First-principles data

When Ga₂Pd₂O₇ (C2/m, no. 12) is calculated with r2SCAN, the shear modulus G is 55 GPa and the Young's modulus E is 141 GPa.
We ran r²SCAN+U on monoclinic FePO₄ and found that its shear modulus G is 31 GPa and its Young's modulus E is 79 GPa.
We ran r2SCAN on Ruddlesden-Popper Ru₃Sr₄O₁₀ (I4/mmm, no. 139) and found that its shear modulus G is 87.7 GPa, its Young's modulus E is 224 GPa, its Poisson's ratio (μ) is 0.27, its density is 6.19 g/cm^3 and its universal elastic anisotropy (AU) is 0.42.
We ran r2SCAN on Ti₂S₃ (C2/m, no. 12) and found that its shear modulus G is 61.6 GPa, its Young's modulus E is 149 GPa, its Poisson's ratio (μ) is 0.21, its density is 3.65 g/cm^3, its bulk modulus (K) is 85.2 GPa and its universal elastic anisotropy (AU) is 0.25. As measured, Ti2S3 (hexagonal) has a density of 3.71 g/cm³ (theoretical density).
When C20H15AuN2Sn (C2/c) is calculated with r²SCAN+rVV10, the shear modulus G is 5.0 GPa, the Young's modulus E is 13.6 GPa, the Poisson's ratio (μ) is 0.35, the density is 2.22 g/cm^3, the bulk modulus (K) is 13.6 GPa and the universal elastic anisotropy (AU) is 4.2.
We ran r2SCAN on CaTiRh (P4/nmm) and found that its shear modulus G is 17.0 GPa, its Young's modulus E is 46.5 GPa, its Poisson's ratio (μ) is 0.37, its density is 4.74 g/cm^3, its bulk modulus (K) is 53.1 GPa and its universal elastic anisotropy (AU) is 1.3.
We ran r2SCAN on antiperovskite SnLa₃C and found that its shear modulus G is 44 GPa and its Young's modulus E is 107 GPa.
When Ru₂GeP (P2₁/c, no. 14) is calculated with r2SCAN, the shear modulus G is 103 GPa, the Young's modulus E is 266 GPa, the Poisson's ratio (μ) is 0.29, the density is 9.07 g/cm^3, the bulk modulus (K) is 210 GPa and the universal elastic anisotropy (AU) is 0.41.
We ran r2SCAN on FeIr3 (Pm-3m) and found that its shear modulus G is 162 GPa and its Young's modulus E is 414 GPa.
We ran r2SCAN on AlInRh₂Fe₂Ti₂ (P4̄m2, no. 115) and found that its shear modulus G is 70.6 GPa, its Young's modulus E is 185 GPa, its Poisson's ratio (μ) is 0.31, its density is 7.97 g/cm^3, its bulk modulus (K) is 159 GPa and its universal elastic anisotropy (AU) is 0.84.
We ran r2SCAN on SnTi₂O₆ (P3̄1m, no. 162) and found that its shear modulus G is 119 GPa and its Young's modulus E is 303 GPa.
When AlSrBa₂ (P4/mmm, no. 123) is calculated with r2SCAN, the shear modulus G is 9.6 GPa, the Young's modulus E is 23.6 GPa, the Poisson's ratio (μ) is 0.22, the density is 3.34 g/cm^3, the bulk modulus (K) is 13.8 GPa and the universal elastic anisotropy (AU) is 0.68.
When Al₆Zn₈Cu₃Sr₂ (R3̄m, no. 166) is calculated with PBEsol, the shear modulus G is 56 GPa and the Young's modulus E is 138 GPa.
We ran r2SCAN on SrRu2P2 (I4/mmm) and found that its shear modulus G is 53.5 GPa, its Young's modulus E is 135 GPa, its Poisson's ratio (μ) is 0.27, its density is 6.34 g/cm^3, its bulk modulus (K) is 83.2 GPa and its universal elastic anisotropy (AU) is 2.2.
We ran r2SCAN on MgCaSi₂O₆ (C2/c, no. 15) and found that its shear modulus G is 44.3 GPa, its Young's modulus E is 114 GPa, its Poisson's ratio (μ) is 0.28, its density is 2.88 g/cm^3, its bulk modulus (K) is 73.1 GPa and its universal elastic anisotropy (AU) is 3.6. As measured, it has a shear modulus of 67 GPa (Ca-pyroxene), a Young's modulus of 170 GPa (diopside, sintered bioceramic), a Poisson's ratio of 0.252 (diopside, single crystal, 298 K, Hill average from single-crystal elastic constants, Brillouin scattering), a density of 3.2 g/cm³ (diopside) and a bulk modulus of 114 GPa (diopside, 298 K, isothermal).
When InAg₄La₅ (P4/mmm, no. 123) is calculated with r2SCAN, the shear modulus G is 18.9 GPa, the Young's modulus E is 50.7 GPa, the Poisson's ratio (μ) is 0.34, the density is 7.25 g/cm^3, the bulk modulus (K) is 53.9 GPa and the universal elastic anisotropy (AU) is 0.67.
We ran r²SCAN+U on Fe₂Cu₂Ca₄O₉ (Pmc2₁, no. 26) and found that its shear modulus G is 57 GPa and its Young's modulus E is 151 GPa.
We ran r²SCAN+rVV10 on GaPSe₂S₂ (P1, no. 1) and found that its shear modulus G is 18.1 GPa, its Young's modulus E is 44.5 GPa, its Poisson's ratio (μ) is 0.23, its density is 3.73 g/cm^3, its bulk modulus (K) is 26.0 GPa and its universal elastic anisotropy (AU) is 2.8.
When Zn₂PdSr (R3m, no. 160) is calculated with r2SCAN, the shear modulus G is 20.9 GPa, the Young's modulus E is 55.7 GPa, the Poisson's ratio (μ) is 0.33, the density is 5.98 g/cm^3, the bulk modulus (K) is 52.1 GPa and the universal elastic anisotropy (AU) is 1.5.
When V4Mn3Ru (Pmmm) is calculated with r2SCAN, the shear modulus G is 88.4 GPa, the Young's modulus E is 210 GPa, the Poisson's ratio (μ) is 0.19, the density is 7.26 g/cm^3, the bulk modulus (K) is 112 GPa and the universal elastic anisotropy (AU) is 0.03.
When β-Ta₃Ge is calculated with r2SCAN, the shear modulus G is 82.9 GPa, the Young's modulus E is 220 GPa, the Poisson's ratio (μ) is 0.33, the density is 14.8 g/cm^3, the bulk modulus (K) is 213 GPa and the universal elastic anisotropy (AU) is 0.20. In experiments on Ta3Ge (Fe3P type, I-4), the density is 14.83 g/cm³ (X-ray density, X-ray powder diffraction).
We ran r2SCAN on Cr₄FeLiS₈ (F4̄3m, no. 216) and found that its shear modulus G is 37 GPa and its Young's modulus E is 96 GPa.
We ran r²SCAN+U on NiRuTaO6 (Cmmm) and found that its shear modulus G is 91 GPa and its Young's modulus E is 238 GPa.
We ran r2SCAN on Re₂Ti₂SrBa₃O₁₂ (Pn3̄m, no. 224) and found that its shear modulus G is 109 GPa and its Young's modulus E is 273 GPa.